r2SCAN predicts that PbCu2TeO6 (space group P1) has a total magnetic moment of 0.00 μB/formula unit.